FeHfMgSc [P4mm] | r²SCAN | formation energy relative to the convex hull: 87 meV/atom | cohesive energy: 4.22 eV atom⁻¹ | electronic DOS g(E_F): 0.44 per eV per atom | Sommerfeld parameter γ from the bare DOS at E_F: 4.12 mJ/(mol K²) | crystal density: 6.46 g/cm³ | heat of formation with spin-orbit effects included: -0.031 eV atom⁻¹
MnRu2Y2 [Immm] | r²SCAN | formation energy relative to the convex hull: 13 meV/atom | cohesive energy: 5.11 eV atom⁻¹ | electronic DOS g(E_F): 0.78 per eV per atom | Sommerfeld parameter γ from the bare DOS at E_F: 9.25 mJ/(mol K²) | crystal density: 7.19 g/cm³
Br3Ir2La6Ru [C2/m] | r2SCAN+rVV10 | formation energy relative to the convex hull: 0.0 meV/atom | cohesive energy: 5.57 eV atom⁻¹ | electronic DOS g(E_F): 0.38 per eV per atom | Sommerfeld parameter γ from the bare DOS at E_F: 10.7 mJ/(mol K²) | crystal density: 7.40 g/cm³ | heat of formation with spin-orbit effects included: -1.244 eV atom⁻¹
Ba3AuIn2 [C2/c] | r²SCAN | formation energy relative to the convex hull: 59 meV/atom | cohesive energy: 2.98 eV atom⁻¹ | electronic DOS g(E_F): 0.64 per eV per atom | Sommerfeld parameter γ from the bare DOS at E_F: 9.06 mJ/(mol K²) | crystal density: 5.98 g/cm³ | heat of formation with spin-orbit effects included: -0.594 eV atom⁻¹
Ni3PtSi4Y2 [P-4m2] | r²SCAN | formation energy relative to the convex hull: 0.0 meV/atom | cohesive energy: 5.61 eV atom⁻¹ | electronic DOS g(E_F): 0.40 per eV per atom | Sommerfeld parameter γ from the bare DOS at E_F: 9.4 mJ/(mol K²) | crystal density: 7.24 g/cm³ | heat of formation with spin-orbit effects included: -0.952 eV atom⁻¹
BiNiO3 [R-3] | r2SCAN+U | formation energy relative to the convex hull: 143 meV/atom | electronic DOS g(E_F): 0.27 per eV per atom | Sommerfeld parameter γ from the bare DOS at E_F: 3.15 mJ/(mol K²) | crystal density: 8.35 g/cm³ | heat of formation with spin-orbit effects included: -0.977 eV atom⁻¹
CuSn3Ti5 [P63/mcm] | r²SCAN | formation energy relative to the convex hull: 0.0 meV/atom | cohesive energy: 4.50 eV atom⁻¹ | electronic DOS g(E_F): 0.64 per eV per atom | Sommerfeld parameter γ from the bare DOS at E_F: 13.50 mJ/(mol K²) | crystal density: 6.82 g/cm³ | heat of formation with spin-orbit effects included: -0.382 eV atom⁻¹
6H-perovskite Ba3FeIr2O9 | r2SCAN+U | formation energy relative to the convex hull: 0.0 meV/atom | electronic DOS g(E_F): 0.23 per eV per atom | Sommerfeld parameter γ from the bare DOS at E_F: 8.2 mJ/(mol K²) | crystal density: 8.13 g/cm³ | heat of formation with spin-orbit effects included: -2.086 eV atom⁻¹
YZn2Si2 [I4/mmm] | r²SCAN | formation energy relative to the convex hull: 95 meV/atom | cohesive energy: 3.64 eV atom⁻¹ | electronic DOS g(E_F): 0.32 per eV per atom | Sommerfeld parameter γ from the bare DOS at E_F: 3.75 mJ/(mol K²) | crystal density: 5.29 g/cm³
Ru5Sc6 [Immm] | r²SCAN | formation energy relative to the convex hull: 67 meV/atom | cohesive energy: 5.56 eV atom⁻¹ | electronic DOS g(E_F): 0.60 per eV per atom | Sommerfeld parameter γ from the bare DOS at E_F: 15.4 mJ/(mol K²) | crystal density: 6.62 g/cm³
WMnAl2 [P4mm] | r²SCAN | formation energy relative to the convex hull: 142 meV/atom | cohesive energy: 4.69 eV atom⁻¹ | electronic DOS g(E_F): 0.25 per eV per atom | Sommerfeld parameter γ from the bare DOS at E_F: 2.36 mJ/(mol K²) | crystal density: 8.94 g/cm³ | heat of formation with spin-orbit effects included: -0.083 eV atom⁻¹
Ba2FeCmO6 [Fm-3m] | r2SCAN+U | formation energy relative to the convex hull: 0.0 meV/atom | electronic DOS g(E_F): 0.18 per eV per atom | Sommerfeld parameter γ from the bare DOS at E_F: 0.52 ×10⁻⁴ k_B/K per atom | crystal density: 7.77 g/cm³ | total magnetic moment: 10 μB per formula unit | heat of formation with spin-orbit effects included: -2.710 eV atom⁻¹